Q: What does HSE06 give for the Te 3d5/2 core level of cubic Cd3ZnTe4 in P-43m, No. 215?
A: The binding energy from the valence band top is 568.89 eV.

Q: What does r²SCAN give for the (11-20) surface of Sc2CuGa3 in P3m1 (8.4 Å film)?
A: The mean distance to the nearest neighbour is 2.583 Å, the distance between the film's outermost nuclei is 6.834 Å and the shortest distance between two atoms is 2.443 Å.

Task: estimate the r2SCAN with spin–orbit coupling result for monoclinic Ni4AuGa in C2/m, No. 12.
Answer: spin magnetisation 0.25 T

Q: What does r²SCAN give for monoclinic Ta2Ga3Al4 in C2/m, No. 12?
A: The interband ε2 (0.5 eV) is 34, the interband ε2 (0.75 eV) is 30, the interband ε2 (1 eV) is 19, the interband ε2 (1.25 eV) is 16, the interband ε2 (1.5 eV) is 22 and the interband ε2 (2 eV) is 28.